Simulation summary

At the r2SCAN level, tetragonal Ca2MgAl (space group P4/mmm) shows an E_hull of 49 meV atom⁻¹, an atomisation energy per atom of 2.52 eV atom⁻¹, a N(EF) of 0.51 per eV per atom, a bare linear specific-heat coefficient γb of 4.76 mJ/(mol K²) and a crystallographic density Dx of 1.96 g/cm3. According to r2SCAN, triclinic Li3BP2O8 (space group P-1) has a vibrational entropy at 50 K of 8 J/(mol K), a vibrational entropy at 100 K of 35 J/(mol K), a vibrational entropy at 200 K of 111 J/(mol K), a vibrational entropy at 298 K of 183 J/(mol K), a vibrational entropy at 600 K of 363 J/(mol K) and a vibrational entropy at 1000 K of 522 J/(mol K). According to r2SCAN, tetragonal PtAlCrO6 (space group P42nm) has a constant-volume heat capacity at 50 K of 9.9 J/(mol K), a constant-volume heat capacity at 100 K of 40.5 J/(mol K), a constant-volume heat capacity at 200 K of 109.8 J/(mol K), a constant-volume heat capacity at 298 K of 153.9 J/(mol K), a constant-volume heat capacity at 600 K of 202.5 J/(mol K) and a constant-volume heat capacity at 1000 K of 216.0 J/(mol K). According to r2SCAN, orthorhombic yttrium oxyorthogermanate (Y2GeO5) (space group Pnma) has a constant-volume heat capacity at 50 K of 17.6 J/(mol K), a constant-volume heat capacity at 100 K of 58.4 J/(mol K), a constant-volume heat capacity at 200 K of 120.8 J/(mol K), a constant-volume heat capacity at 298 K of 152.0 J/(mol K), a constant-volume heat capacity at 600 K of 184.8 J/(mol K) and a constant-volume heat capacity at 1000 K of 193.6 J/(mol K). According to r2SCAN, monoclinic NiSn6Bi (space group C2/m) has an E_hull of 142 meV atom⁻¹, an atomisation energy per atom of 3.22 eV atom⁻¹, a N(EF) of 0.42 per eV per atom, a bare linear specific-heat coefficient γb of 7.92 mJ/(mol K²), a crystallographic density Dx of 7.03 g/cm3 and a formation energy with SOC of 0.099 eV atom⁻¹. At the r2SCAN level, Mg3Ag3In2 (space group Pmmn) shows an E_hull of 37 meV atom⁻¹, an atomisation energy per atom of 2.45 eV atom⁻¹, a N(EF) of 0.22 per eV per atom, a bare linear specific-heat coefficient γb of 4.16 mJ/(mol K²) and a crystallographic density Dx of 6.68 g/cm3. According to r2SCAN, cubic La12Ni6In (space group Im-3) has an E_hull of 0.0 meV atom⁻¹, an atomisation energy per atom of 4.37 eV atom⁻¹, a N(EF) of 0.98 per eV per atom, a bare linear specific-heat coefficient γb of 43.9 mJ/(mol K²) and a crystallographic density Dx of 6.63 g/cm3. At the r2SCAN, harmonic level, Pd20Te7 (space group R-3) shows a S_vib(298 K, r2SCAN) of 1188 J/(mol K), a highest Γ-point phonon frequency without LO-TO splitting (r2SCAN) of 184 cm^-1, a largest imaginary phonon frequency (r2SCAN, given as negative, 0 if none) of 0 cm^-1, a lowest optical phonon frequency ω_opt(Γ) in r2SCAN (< 0 if imaginary) of 24 cm^-1, a r2SCAN phonon frequency averaged over all modes of 109 cm^-1 and a zero-point energy EZP from r2SCAN phonons of 20.3 meV atom⁻¹.